Formula  Space group  Case  measured  Method  Result
Pt6TiY  P4/mmm, #123  -  -  PBEsol+DMFT  linear specific heat coefficient γ 8.528 mJ/(mol K²)
AgAl3Si2Y3  P-62m, #189  -  -  r²SCAN  energy above hull (E_hull) 10 meV per atom; cohesive energy 4.56 eV atom⁻¹; DOS at EF 0.42 per eV per atom; bare Sommerfeld coefficient 8.91 mJ/(mol K²); volumetric mass density 4.75 g/cm³
MoS3  Imma, #74  -2% (001) biaxial strain  -  PBEsol+DMFT  linear specific heat coefficient γ 9.884 mJ/(mol K²)
BaCu2GeS4  P3121  -  -  r²SCAN  vibrational entropy at 50 K 31.2 J/(mol K); vibrational entropy at 100 K 91.2 J/(mol K); vibrational entropy at 200 K 191.2 J/(mol K); vibrational entropy at 298 K 261.6 J/(mol K); vibrational entropy at 600 K 395.2 J/(mol K); vibrational entropy at 1000 K 495.2 J/(mol K)
Al5Ti  C2/m, #12  -  -  PBEsol+DMFT  linear specific heat coefficient γ 12.000 mJ/(mol K²)
DyMgSn  I4/mmm, #139  -  -  r²SCAN  Cv(50 K) 28.2 J/(mol K); Cv(100 K) 53.4 J/(mol K); Cv(200 K) 68.1 J/(mol K); Cv(298 K) 71.7 J/(mol K); Cv(600 K) 74.1 J/(mol K); Cv(1000 K) 74.4 J/(mol K)
BBa4Mn3O10  Amm2, #38  -  -  r2SCAN+U  Cv(50 K) 72 J/(mol K); Cv(100 K) 176 J/(mol K); Cv(200 K) 299 J/(mol K); Cv(298 K) 356 J/(mol K); Cv(600 K) 418 J/(mol K); Cv(1000 K) 436 J/(mol K)
GeMoSc  Pnma, #62  -  -  r²SCAN  energy above hull (E_hull) 0.0 meV per atom; cohesive energy 5.12 eV atom⁻¹; DOS at EF 0.45 per eV per atom; bare Sommerfeld coefficient 3.18 mJ/(mol K²); volumetric mass density 6.77 g/cm³
ClO4Sr2V  Pbcm, #57  -  -  r²SCAN  Cv(50 K) 39.2 J/(mol K); Cv(100 K) 89.6 J/(mol K); Cv(200 K) 137.6 J/(mol K); Cv(298 K) 160.0 J/(mol K); Cv(600 K) 185.6 J/(mol K); Cv(1000 K) 194.4 J/(mol K)
CrIr2Ta  P4/mmm, #123  -  -  r²SCAN  energy above hull (E_hull) 6 meV per atom; cohesive energy 6.96 eV atom⁻¹; DOS at EF 0.32 per eV per atom; bare Sommerfeld coefficient 3.04 mJ/(mol K²); volumetric mass density 17.27 g/cm³; formation energy per atom including spin-orbit coupling -0.539 eV atom⁻¹
Cl9Cs3InMn2  P-3m1, #164  -  -  r2SCAN+U+rVV10  energy above hull (E_hull) 46 meV per atom; DOS at EF 0.13 per eV per atom; bare Sommerfeld coefficient 4.7 mJ/(mol K²); volumetric mass density 3.75 g/cm³
NiPt3Te4  Fmmm, #69  -  -  PBEsol+DMFT  linear specific heat coefficient γ 3.832 mJ/(mol K²)
Ge5Y3  Fdd2, #43  -  -  r2SCAN, quasi-harmonic to first order, at constant pressure, with the electrons' part, if any  r2SCAN isobaric heat capacity at room temperature 197.6 J/(mol K)
Ba2AuTe2F2  P-4m2  -  -  r2SCAN+rVV10  Cv(50 K) 80.5 J/(mol K); Cv(100 K) 131.6 J/(mol K); Cv(200 K) 161.0 J/(mol K); Cv(298 K) 168.0 J/(mol K); Cv(600 K) 172.9 J/(mol K); Cv(1000 K) 174.3 J/(mol K)
NbCrN  P4/nmm  (110) surface, 6.4 Å film  -  PBEsol+DMFT  linear specific heat coefficient γ 6.417 mJ/(mol K²)
As2MnPdSr  I-4m2, #119  -  -  r²SCAN  energy above hull (E_hull) 53 meV per atom; cohesive energy 3.80 eV atom⁻¹; DOS at EF 0.39 per eV per atom; bare Sommerfeld coefficient 4.65 mJ/(mol K²); volumetric mass density 6.38 g/cm³
In4Sn3  P21/m, #11  -  -  r²SCAN  cohesive energy 2.71 eV atom⁻¹; DOS at EF 0.50 per eV per atom; bare Sommerfeld coefficient 8.19 mJ/(mol K²); volumetric mass density 7.12 g/cm³; formation energy per atom including spin-orbit coupling 0.057 eV atom⁻¹
PV2  Pnma, #62  -  -  r²SCAN  Cv(50 K) 6.6 J/(mol K); Cv(100 K) 27.6 J/(mol K); Cv(200 K) 53.7 J/(mol K); Cv(298 K) 63.6 J/(mol K); Cv(600 K) 71.7 J/(mol K); Cv(1000 K) 73.8 J/(mol K)
A15 AuNb3  -  -  Sommerfeld coefficient = 22.84 mJ/(mol K²) (A15)  PBEsol+DMFT  linear specific heat coefficient γ 20.568 mJ/(mol K²)
Cu2Pd5Te  I4/mmm, #139  -  -  r²SCAN  energy above hull (E_hull) 57 meV per atom; cohesive energy 3.96 eV atom⁻¹; DOS at EF 0.34 per eV per atom; bare Sommerfeld coefficient 6.48 mJ/(mol K²); volumetric mass density 10.91 g/cm³; formation energy per atom including spin-orbit coupling -0.137 eV atom⁻¹
pyrite-type S2Zn  -  -  -  r2SCAN, harmonic, at constant volume  isochoric heat capacity at 298 K from r2SCAN harmonic lattice dynamics 67.2 J/(mol K)
Co4Ir5Ta4  I4/m, #87  -  -  r²SCAN  energy above hull (E_hull) 31 meV per atom; cohesive energy 7.08 eV atom⁻¹; DOS at EF 0.28 per eV per atom; bare Sommerfeld coefficient 8.6 mJ/(mol K²); volumetric mass density 17.05 g/cm³; formation energy per atom including spin-orbit coupling -0.443 eV atom⁻¹
Ba2ZnGe2OS6  P-421m  -  -  r²SCAN  vibrational entropy at 50 K 46 J/(mol K); vibrational entropy at 100 K 130 J/(mol K); vibrational entropy at 200 K 270 J/(mol K); vibrational entropy at 298 K 371 J/(mol K); vibrational entropy at 600 K 568 J/(mol K); vibrational entropy at 1000 K 716 J/(mol K)
HfNiSi3  Cmmm  -  -  r²SCAN  energy above hull (E_hull) 31 meV per atom; cohesive energy 5.54 eV atom⁻¹; DOS at EF 0.18 per eV per atom; bare Sommerfeld coefficient 2.10 mJ/(mol K²); volumetric mass density 7.27 g/cm³; formation energy per atom including spin-orbit coupling -0.534 eV atom⁻¹
Ge3PPt4Sr2  P-4m2, #115  -  -  r²SCAN  energy above hull (E_hull) 45 meV per atom; cohesive energy 4.99 eV atom⁻¹; DOS at EF 0.44 per eV per atom; bare Sommerfeld coefficient 10.4 mJ/(mol K²); volumetric mass density 10.3 g/cm³; formation energy per atom including spin-orbit coupling -0.842 eV atom⁻¹
CInTi2  P63/mmc, #194  -2.25% uniaxial strain parallel to [0001]  -  PBEsol+DMFT  linear specific heat coefficient γ 3.180 mJ/(mol K²)
Pd4Cu4Au3  Immm  -  -  r²SCAN  energy above hull (E_hull) 38 meV per atom; cohesive energy 3.94 eV atom⁻¹; DOS at EF 0.28 per eV per atom; bare Sommerfeld coefficient 7.3 mJ/(mol K²); volumetric mass density 13.25 g/cm³; formation energy per atom including spin-orbit coupling -0.105 eV atom⁻¹
YZnGa5  P4/mmm  -  -  r²SCAN  energy above hull (E_hull) 106 meV per atom; cohesive energy 3.08 eV atom⁻¹; DOS at EF 0.30 per eV per atom; bare Sommerfeld coefficient 4.90 mJ/(mol K²); volumetric mass density 6.32 g/cm³
SbTiV  P-3m1, #164  double counting: fixed, bands: pbesol, kelvin: 600  -  PBEsol+DMFT at 600 K with a fixed double counting  magnetic-ion share of the DMFT DOS at the gap edge where that share is smaller (0 if gapless or if a wide band sets the gap) 0.00 %; electronic heat capacity coefficient by DMFT 35.1 mJ/(mol K²)
AgCoY  Cmcm, #63  -  -  r²SCAN  energy above hull (E_hull) 76 meV per atom; cohesive energy 4.07 eV atom⁻¹; DOS at EF 0.60 per eV per atom; bare Sommerfeld coefficient 4.26 mJ/(mol K²); volumetric mass density 7.20 g/cm³
LaFeSi2  Cmcm  (100) surface, 4.1 Å film  -  PBEsol+DMFT  linear specific heat coefficient γ 10.484 mJ/(mol K²)
B2V3  P4/mbm, #127  -  -  r²SCAN  mass-specific heat capacity at room temperature 0.524 J g⁻¹ K⁻¹; electronic part of the specific heat 1.0 J/(mol K)